CaAg2In (Fm-3m) was studied in TM, where its conventional cell volume equals 333.9 Å³, its number of atoms in the cell equals 16 and its volume per atom equals 20.87 Å³.
CdZn5S3Se3 (P3m1, no. 156) was studied in MACE-MPA-0 (machine-learned potential), where its conventional cell volume equals 275.5 Å³ and its number of formula units Z equals 1.
Within HISS, Sc6TeO12 (R-3, no. 148) is found to have a unit cell volume (hexagonal axes) of 639.8 Å³ and a number of atoms in the cell of 57.
Within r2SCAN meta-GGA, CsInMo2O8 (P-3) is found to have a unit cell volume (12 atoms) of 235.7 Å³ and a volume per atom of 19.64 Å³.
Within HSEsol, Zn2OS (Pna21, no. 33) is found to have a unit cell volume (Z = 4) of 239.4 Å³ and a volume per atom of 14.96 Å³.
Within MACE-MPA-0 (machine-learned potential), potassium metagallate (KGaO2) (P63/mmc, no. 194) is found to have a conventional cell volume (8 atoms) of 100.5 Å³.
PbSc2Te4 (C2/m) was studied in r2SCAN meta-GGA, where its volume of the conventional unit cell (14 atoms) equals 466.5 Å³.
the silver lead antimonide AgPbSb (F-43m, no. 216) was studied in r2SCAN meta-GGA, where its volume of the conventional unit cell (12 atoms) equals 331.0 Å³ and its volume per atom equals 27.58 Å³.
Within MACE-MPA-0 (machine-learned potential), spinel zinc gallium oxide is found to have a cell volume of 605.6 Å³, a number of atoms in the cell of 56 and a volume per atom of 10.81 Å³.
ordered Mg0.5Hg0.5Se (Pmn21, no. 31) was studied in r2SCAN meta-GGA, where its volume of the conventional unit cell (8 atoms) equals 222.6 Å³ and its volume per atom equals 27.83 Å³.
SnSi6Ge7 (R3, no. 146) was studied in GFN1-xTB (tight binding), where its cell volume V (hexagonal axes, Z = 3) equals 992.9 Å³.
intermetallic Ti2Pt2InBi (I-42d, no. 122) was studied in r2SCAN meta-GGA, where its volume of the conventional unit cell (Z = 4) equals 491.9 Å³.
Within r2SCAN meta-GGA, intermetallic CoAl3 (P63/mmc, no. 194) is found to have a volume of the unit cell of 110.0 Å³, a number of formula units Z of 2 and a volume per atom of 13.75 Å³.
the lithium palladium zirconium telluride LiPdZrTe4 (P3m1, no. 156) was studied in r2SCAN+rVV10, where its volume of the conventional unit cell equals 180.2 Å³ and its number of atoms in the cell equals 7.
Within DFT (PBE), orthorhombic Ag3Sn is found to have a unit cell volume of 155.3 Å³ and a number of formula units Z of 2.
rock-salt GeSe (Fm-3m) was studied in RPBE, where its volume of the unit cell equals 187.5 Å³ and its number of formula units Z equals 4.
zincblende beryllium telluride was studied in DFT (PBE), where its unit-cell volume equals 181.7 Å³ and its number of formula units Z equals 4.
Na2CdPb (F-43m) was studied in DFT (PBEsol), where its conventional cell volume (16 atoms) equals 397.3 Å³.
GaAlAsSb (R3m, no. 160) was studied in PET-OMat-S (machine-learned potential), where its unit cell volume (hexagonal axes) equals 644.6 Å³ and its number of atoms in the cell equals 24.
HfZr3N2 (P-3m1) was studied in r2SCAN meta-GGA, where its volume of the conventional unit cell equals 193.6 Å³, its number of formula units Z equals 2 and its volume per atom equals 16.13 Å³.
Within r2SCAN meta-GGA, the neptunium rhodium silicide NpRh2Si2 (I4/mmm, no. 139) is found to have a unit cell volume of 166.2 Å³, a number of atoms in the cell of 10 and a volume per atom of 16.62 Å³.
As3OS5I (P-1) was studied in r2SCAN+D4, where its unit cell volume equals 556.2 Å³ and its number of atoms in the cell equals 20.
CO2 (P6422) was studied in DFT (PBEsol), where its unit-cell volume equals 72.85 Å³ and its number of formula units Z equals 3.
FeCoPtPd (Pmmm) was studied in MACE-MPA-0 (machine-learned potential), where its unit cell volume (Z = 1) equals 55.21 Å³.
Mg3Cd3Zn6Se8S4 (Cm) was studied in PET-MAD-S 1.6 (machine-learned potential), where its cell volume V (Z = 2) equals 1149 Å³ and its volume per atom equals 23.95 Å³.
the calcium ruthenium gallium germanide Ca3RuGa3Ge2 (P-62m, no. 189) was studied in r2SCAN meta-GGA, where its volume of the conventional unit cell (Z = 1) equals 179.9 Å³.
intermetallic Ca3MgCu2 (P4/mmm, no. 123) was studied in HSE06 hybrid DFT, where its unit-cell volume (6 atoms) equals 157.9 Å³.
Within DFT (PBEsol), the gadolinium chromium oxide Gd2CrO6 (I-42m, no. 121) is found to have a cell volume (18 atoms) of 248.8 Å³.
PtF4 (Cmce) was studied in r2SCAN+rVV10, where its volume of the conventional unit cell (Z = 4) equals 233.6 Å³ and its volume per atom equals 11.68 Å³.
intermetallic LaCu2Sn3 (P6/mmm, no. 191) was studied in MACE-MPA-0 (machine-learned potential), where its unit-cell volume equals 138.6 Å³ and its number of atoms in the cell equals 6.
Within PET-OMat-S+D3(BJ) (machine-learned potential), dilithium peroxide (LiO) (C2/m, no. 12) is found to have a cell volume of 69.35 Å³ and a number of atoms in the cell of 8.
Within r2SCANh, the strontium lanthanum aluminum oxide SrLa2Al2O7 (I4mm, no. 107) is found to have a unit-cell volume (Z = 2) of 284.4 Å³ and a volume per atom of 11.85 Å³.